DFT results

NbTaCoO6 (space group P42nm) / r2SCAN+U / energy above the convex hull: 12 meV per atom / density ρ: 6.89 g cm⁻³ / formation energy with SOC: -2.725 eV per atom
Sc2SrBa2O6 (space group I4/mmm) / r2SCAN / B0: 106 GPa
Ca2LaS3 (space group Immm) / r2SCAN / ε2^inter(3 eV): 0.33 / ε2^inter(5 eV): 3.8
CoTiSi (space group P-62m), +2.4% uniaxial deformation along [11-20] / PBEsol / lowest q = 0 optical phonon frequency ν_opt (minus sign if imaginary): 96.10 cm⁻¹
Cd4Hg2TeSSe4 (space group Cm) / PBEsol / transverse sound velocity vt of the polycrystalline aggregate: 1.526 km s⁻¹ / Debye temperature from elastic constants: 167.2 K
Au2Lu (space group P6/mmm), +2.4% uniaxial deformation along [0001] / r2SCAN (remark: without LO-TO splitting) / top zone-centre optical mode: 156 cm⁻¹
Mo6Mg4CuN12 (space group P312), double counting: fixed, bands: r2scan, kelvin: 600 / r2SCAN+DMFT at 600 K with a fixed double counting, paramagnetic / DMFT gap in the paramagnetic phase: 0.0 eV / correlation-induced mass enhancement calculated with DMFT: 1.11 / γ per formula unit (DMFT): 12.0 mJ/(mol K²) / largest long-lived local moment along one axis in paramagnetic DMFT: 0.12 Bohr magnetons / maximum DMFT instantaneous local moment √⟨m_z²⟩: 0.68 Bohr magnetons
AuPtLaCa (space group Amm2) / r2SCAN / heat of formation: -1.03 eV per atom
MnRbFr2O4 (space group Imm2) / r2SCAN+U / heat of formation: -1.71 eV per atom
Fe2La2GeSi (space group P4mm), point defect Fe_Ge^{0}, simulation box of 24 atoms / r2SCAN+rVV10 (remark: doubtful: the cells may be in different spin or electronic states, so their differences needn't come from the stated change) / DOS within ~0.4 eV of EF: 0.855 states/eV per atom / total magnetic moment per cell: 21.96 Bohr magnetons
NiS6F2 (space group C2/m) / r2SCAN+rVV10 / 44 component of the elastic stiffness tensor in Voigt notation: 7.5 GPa / 55 component of the elastic stiffness tensor in Voigt notation: 30.1 GPa / 66 component of the elastic stiffness tensor in Voigt notation: 13.9 GPa / 15 component of the elastic stiffness tensor in Voigt notation: 34.0 GPa / 25 component of the elastic stiffness tensor in Voigt notation: -1.1 GPa / 35 component of the elastic stiffness tensor in Voigt notation: 14.3 GPa
Mg2In3 (space group R-3m) / SevenNet-0 (machine-learned potential) / volume per atom: 24.9 A^3/atom
ZrSrN2 (space group R-3m) / r2SCAN + spin-orbit coupling (remark: The undoped crystal's own electrons and holes change the coefficient by 10 μV/K or more up to 10¹⁸ per cm³ at 600 K and up to 10¹⁹ at 900 K, and the second set's often at heavier doping and lower temperature too. Those values, of which some even have their sign reversed, hang on the gap, and on giving electrons and holes the same relaxation time. r2SCAN usually makes a gap too narrow. HSE06 gives these bands a gap of 1.15 eV) / Seebeck coefficient along a at zero doping and T = 300 K: -268 uV/K / Seebeck coefficient along a at zero doping and T = 600 K: -168 uV/K / Seebeck coefficient along a at zero doping and T = 900 K: -145 uV/K / Seebeck coefficient along c at zero doping and T = 300 K: -721 uV/K / Seebeck coefficient along c at zero doping and T = 600 K: -424 uV/K / Seebeck coefficient along c at zero doping and T = 900 K: -301 uV/K
Zr2ON2 (space group C2) / r2SCAN / energy above the convex hull: 87 meV per atom / cohesive energy per atom: 7.08 eV per atom / density ρ: 5.83 g cm⁻³
YAg2Sn3Se6 (space group C2/m) / r2SCAN+rVV10 / average Bader charge of Ag: 0.39 e / average Bader charge of Y: 1.93 e / average Bader charge of Sn: 0.99 e / average Bader charge of Se: -0.95 e
C2H3CuO2 (space group P21/m) / r2SCAN+rVV10 / energy above the convex hull: 153 meV per atom / cohesive energy per atom: 4.61 eV per atom / density ρ: 2.80 g cm⁻³